DFT results

Within PBEsol, RuRh$_{2}$Pt [I$\bar{4}$m2] is found to have a wavenumber of the lowest-lying optical phonon at the Brillouin zone centre (negative if imaginary) of 165.8 cm^-1, an ab-plane electron-phonon resistivity at 300 K of 7.579 μΩ cm, a ρ$_{ph}$(300 K) along c of 9.216 μΩ cm, an electron-phonon coupling constant λ of 0.391 and a mean free path l$_{e}$ of conduction electrons at 300 K of 6.213 nm.
CTe$_{2}$ [Cmce] (pressure: 3 GPa) was studied in rVV10, where its computed band gap E$_{g}$ equals 0.00 eV.
Within r2SCAN+rVV10, amorphous 76.5TiO$_{2}$–23.5Bi$_{2}$O$_{3}$ (mol%) (remark: a learned potential made the glass) is found to have a harmonic lattice specific heat C$_{V}$ at 500 K of 0.455 J/(g K) and a harmonic lattice specific heat C$_{V}$ at 600 K of 0.469 J/(g K).
Within r2SCAN+rVV10, NaCuNpTe$_{3}$ [Cmcm] is found to have an unsigned on-site spin magnetic moment (Np, w/ SOC) of 3.15 μB.